When Al4 Ga3 In1 La2 in No. 38 ([001] axis strained uniaxially by +0.8%) is calculated with r2SCAN meta-GGA, the maximum first-shell In–neighbour separation r$_{max}$ is 2.757 Å and the average lateral strain is -0.305 %.
We ran r2SCAN meta-GGA on B1 In2 N1 P2 in No. 8 ([001] axis strained uniaxially by -2.25%) and found that its maximum first-shell In–neighbour separation r$_{max}$ is 2.211 Å and its average lateral strain is 0.794 %.
We ran HSE06 hybrid DFT on As1 Ga1 In3 P3 in No. 6 ((001) in-plane biaxial strain of -2.25%) and found that its maximum first-shell In–neighbour separation r$_{max}$ is 2.626 Å and its strain along the (001) plane normal is 1.557 %.
We ran r2SCAN meta-GGA on Ba2SnIn in Cm (-4.5% uniaxial strain along [100]) and found that its maximum first-shell In–neighbour separation r$_{max}$ is 2.935 Å and its average lateral strain is 1.277 %.